Calculated properties

At the r²SCAN+rVV10 level, rhombohedral Ag5Sr3 (space group R-3m, No. 166) shows a magnetic moment per formula unit of 0.00 μB. At the PBEsol+SOC level, trigonal CoV2 (space group P-3m1, No. 164) (remark: another spin order may be lower) shows a net magnetic moment of 0.97 μB per formula unit. At the r²SCAN level, hexagonal Co3YB2 (space group P6/mmm, No. 191) shows a net magnetic moment of 0.00 μB per formula unit. According to r²SCAN+rVV10, orthorhombic AuTh2Ge3 (space group Imm2, No. 44) has a magnetic moment of 0.00 μB/formula unit.